Computed values

| Formula | Symmetry | Theory | Result |
|---|---|---|---|
| LiGdAg7Hg16Ga7S32 | P-42m | DFT (r2SCAN) | conventional cell volume (64 atoms) 1537 Å³ |
| Sc4Hf3O12 | P-1 | DFT (r2SCAN) | conventional cell volume (Z = 2) 441.2 Å³ |
| Ag2Ge2RuS5 | P21 | r2SCAN+rVV10 | conventional cell volume 1566 Å³; number of formula units Z 8 |
| BaSnAs | P21/m | DFT (r2SCAN) | conventional cell volume (Z = 2) 196.8 Å³; volume per atom 32.80 Å³ |
| AuCu3-type YSn3 | Pm-3m | DFT (r2SCAN) | conventional cell volume (4 atoms) 103.6 Å³; volume per atom 25.89 Å³ |
| Zn3STe2 | Cmc21 | SG4 | conventional cell volume (Z = 4) 590.9 Å³ |
| Fe3O4 | I212121 | r2SCAN+U | conventional cell volume 607.0 Å³; number of atoms in the cell 56 |
| RbNaCuBr4 | I-4m2 | PET-OMat-S (machine-learned potential) | conventional cell volume 534.6 Å³; number of formula units Z 2 |
| Ti2WCu | Fm-3m | DFT (r2SCAN) | conventional cell volume 239.4 Å³; number of atoms in the cell 16 |
| LiVTe2 | P63/mmc | LAK | conventional cell volume 180.9 Å³; number of atoms in the cell 8 |
| Sn3Ge4Si3 | Cm | DFT-PBEsol | conventional cell volume 513.6 Å³; number of atoms in the cell 20 |
| Cs2BeO2 | I4/mmm | hybrid DFT (HSE06) | conventional cell volume 247.3 Å³; number of formula units Z 2; volume per atom 24.73 Å³ |
| Ta5Rh4Co | P4/mmm | DFT-PBEsol | conventional cell volume 150.3 Å³; number of atoms in the cell 10 |
| BaYbIn4 | P-6m2 | DFT-PBE | conventional cell volume 183.5 Å³; number of formula units Z 1; volume per atom 30.59 Å³ |
| Ge7Si | P3m1 | GFN1-xTB (tight binding) | conventional cell volume 384.4 Å³; number of atoms in the cell 16 |
| Na2LaSbTeS3 | Pm | hybrid DFT (HSE06) | conventional cell volume (Z = 1) 211.5 Å³ |